Simulation summary

With r²SCAN, we obtain for the (100) surface of TlLaCu6Al8O24 (Pm-3) (remark: may be polar) a surface energy of 1.69 J/m2.
Calculations on the (0001) surface plane of hexagonal ScNb$_4$B$_6$P$_2$ (#187) with r²SCAN yield a surface energy of 2.47 J/m2.
With r2SCAN+D4, we obtain for the (10-11) surface plane of trigonal Hg$_7$Ge$_5$F$_{18}$ (#150) a surface energy of 0.19 J/m2.
With r²SCAN, we obtain for the (100) surface plane of orthorhombic Mn$_5$Ga$_2$Si (#63) a surface energy of 1.63 J/m2.
Calculations on the (11-20) surface plane of rhombohedral KBrF$_6$ (#166) (3.8 Å thick) with GGA-PBEsol yield a surface energy of 0.07 J/m2.
With r2SCAN+rVV10, we obtain for the (102) surface plane of orthorhombic BaZrTe$_3$ (#62) (remark: may be polar) a surface energy of 0.55 J/m2.
Calculations on the (100) surface plane of orthorhombic Zr$_3$N$_4$ (ZrN-terminated, with N beneath) with r²SCAN yield a surface energy of 1.77 J/m2.
With r²SCAN, we obtain for the (100) surface plane of orthorhombic ordered In$_{0.5}$Al$_{0.5}$Cl$_2$ (#19) a surface energy of 0.05 J/m2.